Calculated properties

Li6CrCl8 in I4/mmm | r²SCAN+U | electron density of states mass 3.1 m_e | effective density of conduction states at 300 K 1.4e+20 per cm³ | distance to the next conduction band of its spin 4.02 eV | distance to the conduction bottom of the other spin 2.05 eV | hole mass 4.2 m_e | hole density of states mass 2.4 m_e
C4H12Si in Pnma | r²SCAN+rVV10 | electron density of states mass 0.59 m_e | effective density of conduction states at 300 K 1.1e+19 per cm³ | distance to the next conduction band 0.50 eV | hole mass 5.5 m_e | hole density of states mass 5.5 m_e | effective density of valence states at 300 K 3.2e+20 per cm³
YEuSi2O7 in C2 | r²SCAN | electron density of states mass 9.8 m_e | effective density of conduction states at 300 K 7.6e+20 per cm³ | distance to the next conduction band of its spin 4.61 eV | distance to the conduction bottom of the other spin 3.85 eV | hole mass 5.9 m_e | hole density of states mass 5.1 m_e
UGd6O12 in R-3 | r²SCAN | electron density of states mass 22 m_e | effective density of conduction states at 300 K 2.5e+21 per cm³ | distance to the next conduction band of its spin 0.71 eV | hole mass 5.1 m_e | hole density of states mass 17 m_e | effective density of valence states at 300 K 1.7e+21 per cm³
MnMgRb2Br6 in R-3m | r²SCAN+U+rVV10 | electron density of states mass 0.54 m_e | effective density of conduction states at 300 K 1e+19 per cm³ | distance to the next conduction band of its spin 0.17 eV | hole mass 2.1 m_e | hole density of states mass 3.7 m_e | effective density of valence states at 300 K 1.8e+20 per cm³
CoGeS in P21/c | r²SCAN | electron density of states mass 4.9 m_e | effective density of conduction states at 300 K 2.7e+20 per cm³ | distance to the next conduction band 0.30 eV | hole mass 0.56 m_e | hole density of states mass 1.2 m_e | effective density of valence states at 300 K 3.5e+19 per cm³
LaNaSiS4 in P21 | r²SCAN | electron density of states mass 2.6 m_e | effective density of conduction states at 300 K 1.1e+20 per cm³ | distance to the next conduction band 0.27 eV | hole mass 1.4 m_e | hole density of states mass 4.2 m_e | effective density of valence states at 300 K 2.2e+20 per cm³
TmGdRb2O4 in P-3m1 | r²SCAN | electron density of states mass 0.96 m_e | effective density of conduction states at 300 K 2.4e+19 per cm³ | distance to the next conduction band of its spin 0.06 eV | hole mass 3.1 m_e | hole density of states mass 5.1 m_e | effective density of valence states at 300 K 2.9e+20 per cm³
C9H10N2O4 in P-1 | r²SCAN+rVV10 | electron density of states mass 8.4 m_e | effective density of conduction states at 300 K 6.1e+20 per cm³ | distance to the next conduction band 0.10 eV | hole mass 8.1 m_e | hole density of states mass 9.8 m_e | effective density of valence states at 300 K 7.6e+20 per cm³
Pb2FeC6N6 in P-3 | r²SCAN+rVV10 | electron density of states mass 6.6 m_e | effective density of conduction states at 300 K 4.2e+20 per cm³ | distance to the next conduction band 0.01 eV | hole mass 5.4 m_e | hole density of states mass 15 m_e | effective density of valence states at 300 K 1.4e+21 per cm³
Ga5AgSe4S4 in P-42m | r²SCAN | electron density of states mass 0.22 m_e | effective density of conduction states at 300 K 2.5e+18 per cm³ | distance to the next conduction band 0.89 eV | hole mass 0.94 m_e | hole density of states mass 3.2 m_e | effective density of valence states at 300 K 1.4e+20 per cm³
PaTlCsCl6 in P-31c | r²SCAN+rVV10 | electron density of states mass 7.9 m_e | effective density of conduction states at 300 K 5.6e+20 per cm³ | distance to the next conduction band of its spin 0.00 eV | distance to the conduction bottom of the other spin 0.18 eV | hole density of states mass 21 m_e | effective density of valence states at 300 K 2.4e+21 per cm³
SrCa4(PO4)3F in P63 | r²SCAN | electron density of states mass 0.52 m_e | effective density of conduction states at 300 K 9.3e+18 per cm³ | distance to the next conduction band 0.52 eV | hole mass 12 m_e | hole density of states mass 12 m_e | effective density of valence states at 300 K 1.1e+21 per cm³
Sr2CmSbO6 in P21/c | r²SCAN | electron density of states mass 0.41 m_e | effective density of conduction states at 300 K 6.6e+18 per cm³ | distance to the next conduction band of its spin 0.40 eV | hole mass 2.2 m_e | hole density of states mass 3.7 m_e | effective density of valence states at 300 K 1.8e+20 per cm³
β-Mo2SmRbO8 | r²SCAN | electron density of states mass 3.8 m_e | effective density of conduction states at 300 K 1.8e+20 per cm³ | distance to the next conduction band 0.00 eV | hole mass 4.3 m_e | hole density of states mass 6.7 m_e | effective density of valence states at 300 K 4.4e+20 per cm³
C6H13NO2 in P1 | r²SCAN+rVV10 | electron density of states mass 10 m_e | effective density of conduction states at 300 K 8e+20 per cm³ | distance to the next conduction band 0.13 eV | hole mass 6.2 m_e | hole density of states mass 13 m_e | effective density of valence states at 300 K 1.2e+21 per cm³
C12H14N8S2 in C2/c | r²SCAN+rVV10 | electron density of states mass 5.2 m_e | effective density of conduction states at 300 K 2.9e+20 per cm³ | distance to the next conduction band 0.00 eV | hole mass 4.3 m_e | hole density of states mass 5.4 m_e | effective density of valence states at 300 K 3.2e+20 per cm³
Rb2MnTe2 in Ibam | r²SCAN+rVV10 | electron density of states mass 3.0 m_e | effective density of conduction states at 300 K 1.3e+20 per cm³ | distance to the next conduction band of its spin 0.01 eV | hole mass 5.8 m_e | hole density of states mass 8.2 m_e | effective density of valence states at 300 K 5.9e+20 per cm³
CaMgAsCl in R-3m | r²SCAN+rVV10 | electron density of states mass 1.2 m_e | effective density of conduction states at 300 K 3.4e+19 per cm³ | distance to the next conduction band 0.57 eV | hole mass 1.2 m_e | hole density of states mass 2.8 m_e | effective density of valence states at 300 K 1.2e+20 per cm³
C7H13Cl2Mo2NO6 in P-1 | r²SCAN+rVV10 | electron density of states mass 12 m_e | effective density of conduction states at 300 K 1e+21 per cm³ | distance to the next conduction band 0.00 eV | hole mass 43 m_e | hole density of states mass 14 m_e | effective density of valence states at 300 K 1.3e+21 per cm³
C9H11IO3 in P-1 | r²SCAN+rVV10 | electron density of states mass 5.6 m_e | effective density of conduction states at 300 K 3.3e+20 per cm³ | distance to the next conduction band 0.02 eV | hole mass 4.1 m_e | hole density of states mass 4.7 m_e | effective density of valence states at 300 K 2.6e+20 per cm³
Rb2Ag2ThTe4 in C2/m | r²SCAN+rVV10 | electron density of states mass 0.77 m_e | effective density of conduction states at 300 K 1.7e+19 per cm³ | distance to the next conduction band 0.95 eV | hole mass 0.66 m_e | hole density of states mass 1.4 m_e | effective density of valence states at 300 K 4.1e+19 per cm³
GaCsHP3O10 in C2 | r²SCAN | electron density of states mass 0.49 m_e | effective density of conduction states at 300 K 8.7e+18 per cm³ | distance to the next conduction band 1.71 eV | hole mass 9.0 m_e | hole density of states mass 12 m_e | effective density of valence states at 300 K 1.1e+21 per cm³
Hf15CaO31 in P1 | r²SCAN | electron density of states mass 3.4 m_e | effective density of conduction states at 300 K 1.6e+20 per cm³ | distance to the next conduction band 0.78 eV | hole mass 3.6 m_e | hole density of states mass 3.8 m_e | effective density of valence states at 300 K 1.8e+20 per cm³
Ce4NS3Cl3 in Cmc21 | r²SCAN | electron density of states mass 28 m_e | effective density of conduction states at 300 K 3.7e+21 per cm³ | distance to the next conduction band of its spin 0.00 eV | distance to the conduction bottom of the other spin 0.02 eV | hole density of states mass 22 m_e | effective density of valence states at 300 K 2.6e+21 per cm³
C4H14N2O7S2Zn in P-1 | r²SCAN+rVV10 | electron density of states mass 3.8 m_e | effective density of conduction states at 300 K 1.9e+20 per cm³ | distance to the next conduction band 0.10 eV | hole mass 5.3 m_e | hole density of states mass 10 m_e | effective density of valence states at 300 K 7.9e+20 per cm³
PuH2P2O6 in P-3m1 | r²SCAN+rVV10 | electron density of states mass 29 m_e | effective density of conduction states at 300 K 3.8e+21 per cm³ | distance to the next conduction band of its spin 0.18 eV | hole density of states mass 38 m_e | effective density of valence states at 300 K 6e+21 per cm³ | distance to the next valence band of its spin 0.00 eV
SrThP2O8 in C2 | r²SCAN | electron density of states mass 22 m_e | effective density of conduction states at 300 K 2.7e+21 per cm³ | distance to the next conduction band 0.01 eV | hole mass 2.8 m_e | hole density of states mass 3.0 m_e | effective density of valence states at 300 K 1.3e+20 per cm³
AlMgLa3SrO8 in Amm2 | r²SCAN | electron density of states mass 0.62 m_e | effective density of conduction states at 300 K 1.2e+19 per cm³ | distance to the next conduction band 1.51 eV | hole mass 2.0 m_e | hole density of states mass 6.1 m_e | effective density of valence states at 300 K 3.7e+20 per cm³
Rb4P21I in Cmcm | r²SCAN+rVV10 | electron density of states mass 1.2 m_e | effective density of conduction states at 300 K 3.2e+19 per cm³ | distance to the next conduction band 0.29 eV | hole mass 2.3 m_e | hole density of states mass 2.5 m_e | effective density of valence states at 300 K 1e+20 per cm³
YCaKCl6 in P-31c | r²SCAN+rVV10 | electron density of states mass 8.2 m_e | effective density of conduction states at 300 K 5.9e+20 per cm³ | distance to the next conduction band 0.00 eV | hole mass 5.1 m_e | hole density of states mass 11 m_e | effective density of valence states at 300 K 9.4e+20 per cm³
Al2HgCaBr8 in R-3 | r²SCAN+rVV10 | electron density of states mass 6.1 m_e | effective density of conduction states at 300 K 3.8e+20 per cm³ | distance to the next conduction band 0.01 eV | hole mass 7.9 m_e | hole density of states mass 14 m_e | effective density of valence states at 300 K 1.3e+21 per cm³